Formula; Space group; Case; Functional; Remark; Result
6H-SiC(0001)/Ti₃Sb interface; -; -; DFT-r2SCAN; -; interface energy 0.92 J/m²
amorphous Si90B10 oxynitride with 25% N; -; -; r2SCAN+rVV10; a learned potential made the glass; "average B Born effective charge Z* 1.95 e; average N Born effective charge Z* -1.96 e; average O Born effective charge Z* -1.69 e; average Si Born effective charge Z* 3.17 e"
FrInBr₃; P3̄, no. 147; -; r2SCAN+rVV10; -; average volume per atom 40.2 Å³ per atom
AgIn₃P₂Se₂; P4̄m2, no. 115; F incorporated on the Se sublattice (F_Se), under the most favorable growth conditions for the defect; r2SCAN+rVV10 with HSE06 band edges; further charges may be stable; "E_form at the VBM (q = +1) 0.62 eV; E_form at the VBM (q = -1) 2.42 eV"
Rb₂BaPuF₈; I4̄m2, no. 119; -; DFT-r2SCAN; -; "shortest Pu–F distance 2.28 angstrom; shortest Ba–F distance 2.69 angstrom; shortest Rb–F distance 2.77 angstrom"
HfSiO₄(101) (I4₁/amd) covered by Pr(0001) (P6₃/mmc); -; -; r2SCAN+rVV10; this method failed a lab check: work of separation; work of separation 1.65 J/m²
C18H10Cl2N2O4; P21/c; at 2 GPa; r2SCAN+D3(BJ); doubtful: two programs disagree under rVV10; lattice parameter c 17.32 angstrom
Cu₂BeGeSe₄; I4̄2m, no. 121; -; DFT-r2SCAN; -; K0 72 GPa
CuNbF₆; Fm3̄m, no. 225; -; DFT-r2SCAN; -; "B/G ratio 6.35; longitudinal sound velocity vL 4.27 km/s; speed of sound (transverse waves) 1.54 km/s; mean sound velocity vm 1.75 km/s; characteristic Debye temperature Θ 204 K; minimum lattice contribution to the thermal conductivity 0.62 W/m-K"
Mg₅Ag₆Zn; Immm, no. 71; -; DFT-r2SCAN; -; "elastic tensor component C11 135 GPa; elastic tensor component C12 64.7 GPa; elastic tensor component C13 24.2 GPa; elastic tensor component C22 90.1 GPa; elastic tensor component C23 66.5 GPa; elastic tensor component C33 132 GPa"
ordered Sr₀.₇₅Ca₀.₂₅Te; Cmmm, no. 65; -; r2SCAN+rVV10; -; "B/G ratio 1.57; longitudinal sound velocity vL 3.85 km/s; speed of sound (transverse waves) 2.26 km/s; mean sound velocity vm 2.50 km/s; characteristic Debye temperature Θ 226 K; minimum lattice contribution to the thermal conductivity 0.43 W/m-K"
La₂ReO₅; I4/m, no. 87; -; evGW0 from r2SCAN; -; Eg^dir (evGW₀) 2.64 eV
Zn₄P₆ON₁₂; I4̄3m, no. 217; neutral N vacancy (V_N), N-rich growth conditions; DFT-r2SCAN; -; "unrelaxed defect formation energy 4.22 eV; change in net magnetic moment 1 μ_B"
Cd₄BeTe₅; Imm2, no. 44; -; r2SCAN+rVV10; -; "theoretical density 5.72 g/cm^3; formation energy with respect to competing phases 25 meV per atom; E_coh 2.65 eV atom⁻¹"
Li₂MgBr₄; Cmmm, no. 65; -; DFT-PBEsol; without LO-TO splitting; ω_max(Γ) 344 cm⁻¹
CeAgI6; P-1; -; r2SCAN+rVV10; -; "Ag 4d electron count per atom (filled states) 9.8; EF-referenced center of mass of the occupied Ag 4d partial DOS -3.85 eV; Ce 5d electron count per atom (filled states) 2.2; Ce 4f electron count per atom (filled states) 1.1; EF-referenced center of mass of the occupied Ce 4f partial DOS -0.91 eV; I 5p electron count per atom (filled states) 5.2"
Ga2STe2; Imm2; -; DFT-r2SCAN; -; ΔEf -0.52 eV atom⁻¹
Y₄PdZn; P4/mmm, no. 123; -; DFT-r2SCAN; -; ΔEf -0.42 eV atom⁻¹
RbH(110) (Fm3̄m) covered by GeTe(112̄0) (R3m); -; -; r2SCAN+rVV10; -; "work of separation 0.82 J/m²; minimum atom–atom distance between film and substrate 1.71 angstrom; interface dipole potential 3.89 eV"
ordered CuIn₀.₅Al₀.₅Te₂; I4̄, no. 82; -; r2SCAN+rVV10; -; "per cent change in a-axis length for a unit-cell volume change of 1 per cent 0.33; Δc/c0 in percent at a ΔV/V0 of 1% 0.33"
BeZn₈As₆; P2₁, no. 4; -; r2SCANh; -; ΔEf -0.22 eV atom⁻¹
alpha-ZrI₂; P2₁/m, no. 11; -; r2SCAN+rVV10; -; "avg. Bader charge (Zr) 1.26 e; avg. Bader charge (I) -0.63 e"
Ca₂MgSb₂; Cmc2₁, no. 36; Mössbauer signal from 121Sb nuclei; r2SCAN+rVV10; -; average Mössbauer isomer shift (IS) referenced to InSb 1.45 mm/s
Y₄Si₃S₁₂; R3c, no. 161; -; r2SCAN + spin-orbit coupling; -; "energy separation of the spin-split valence bands 1 meV; CB spin splitting 0.00 meV"